## MgO6Sn2Zn in R3
SevenNet-0 (machine-learned potential) results
unit-cell volume (hexagonal axes, 30 atoms): 354.8 Å³
volume per atom: 11.83 Å³

## FeZn2Zr5 in Pbam
r2SCAN results
unit-cell volume: 312.6 Å³
number of atoms in the cell: 16